Task: estimate the DFT (r2SCAN) result for CuAgIn (Ima2).
Answer: V_zz(In) -10.0 ×10²¹ V/m², asymmetry parameter η of the In EFG tensor 0.39, magnitude of the In quadrupole coupling constant 187 MHz and maximum indium nuclear quadrupole resonance (NQR) frequency 30.8 MHz

Q: What does hybrid DFT (HSE06) give for F vacancy hopping in rock-salt CsF (1+ charge state)?
A: The migration energy for a nearest-neighbour jump of 4.25 Å is 0.47 eV.

Q: What does DFT (r2SCAN) give for CaB5O7F3 (Cmc2_1) (remark: without LO-TO splitting)?
A: The ω_max(Γ) is 1467 cm⁻¹.

Task: estimate the r2SCAN+U result for CaMoF6 (C2/m).
Answer: energy above the convex hull 0.0 meV atom⁻¹ and crystallographic density D_x 2.92 g/cm^3

Task: estimate the DFT (r2SCAN) result for AgIrSbO6 (P-31c).
Answer: cell volume per atom 12.7 Å³ per atom

Q: What does r2SCAN+rVV10 with HSE06 band edges give for Bi2O3(11-1)/Lu2Si2O7(110)?
A: The valence band offset E_v(Bi2O3) − E_v(Lu2Si2O7) is 1.24 eV and the conduction band offset E_c(Bi2O3) − E_c(Lu2Si2O7) is -2.42 eV.

Task: estimate the DFT (r2SCAN) result for CaRhZnGa2 (I-4m2).
Answer: lightness (L*) 80, a* (CIELAB colour) -1, b* value 14 and C* (CIELAB color) 14

Task: estimate the r2SCAN+rVV10 result for K2InNpCl6 (C2/m).
Answer: J_s 0.14 T

Q: What does the study of a defect (r2SCAN, against HSE06's band edges) give for H in an interstitial position in BaSr2BiI3 (P4/mmm)?
A: The E_f(defect) at E_F = (E_V + E_C)/2 for the most favorable chemical potentials is 1.13 eV.

Task: estimate the DFT-PBEsol result for Tl3VS4 (I-43m).
Answer: average electronic part of the relative permittivity 8.558, static refractive index n(0) averaged over directions 2.925 and optical birefringence (extraordinary minus ordinary) 0.000

Q: What does DFT (r2SCAN) give for Hf3Si (Pm-3m)?
A: The E_f is -0.28 eV/atom.

Q: What does r2SCAN+D3(BJ)-ATM give for neutral S on the Se site in CuIn5S4Se4 (P-42m) (28-atom host supercell, chemical potentials taken from the elemental phases)?
A: The formation energy E_f is -0.20 eV.

Task: estimate the r2SCAN+rVV10 result for Na2LaBiSe4 (P2/m).
Answer: avg. Bader vol. (Na) 9.8 Å^3, avg. Bader vol. (La) 21.8 Å^3, avg. Bader vol. (Bi) 23.7 Å^3 and avg. Bader vol. (Se) 38.2 Å^3

Task: estimate the DFT-PBE result for BiSbTeSe2 (R3m) (remark: of the electrons alone, at long wavelengths).
Answer: real part of the refractive index 4.44 and optical birefringence 1.58

Task: estimate the r2SCAN+U result for Ba3Mn2V4O14F2 (C2/m).
Answer: bulk elastic modulus 58 GPa

Task: estimate the HSE06 + spin-orbit coupling result for BaIn2 (Imma).
Answer: intrinsic conductivity normalised by the relaxation time τ at 300 K 95 ×10¹⁸ per Ω m s, intrinsic conductivity normalised by the relaxation time τ at 600 K 97 ×10¹⁸ per Ω m s and intrinsic conductivity normalised by the relaxation time τ at 900 K 100 ×10¹⁸ per Ω m s

Q: What does DFT (r2SCAN) give for Ni7Zn6Ge2 (Fd-3m)?
A: The interband imaginary permittivity ε″ at 3 eV is 7.7 and the interband imaginary permittivity ε″ at 5 eV is 9.0.

Task: estimate the DFT (r2SCAN) result for LaRu2CP (Cmcm).
Answer: density of states at the Fermi level 0.33 per eV per atom

Task: estimate the r2SCAN with HSE06 band edges result for an O-site vacancy in CaY2ZrO6 (R3) (9b (0.06, 0.67, 0.27)) (remark: further charges may be stable).
Answer: emission linewidth at 300 K for hole capture by the +1 charge state 0.64 eV

Q: What does DFT (r2SCAN) give for YMo2N5 (Pbcn)?
A: The calculated bandgap is 1.36 eV.

Q: What does DFT (r2SCAN) give for MgIn2HfO6 (R3)?
A: The electron eff. mass (ab plane) is 0.34 m₀ and the effective mass of electrons along the crystallographic c axis is 0.37 m₀.

Q: What does DFT-PBEsol give for AgHfNbC (P2/m)?
A: The E_f is -0.43 eV/atom.

Q: What does r2SCAN+U give for AcMn3Cr4O12 (Im-3)?
A: The E_f is -2.46 eV/atom.

Task: estimate the HISS result for OsS2Br12 (C2/m) (at 1 GPa).
Answer: largest local spin magnetic moment μ_spin 1.480 μB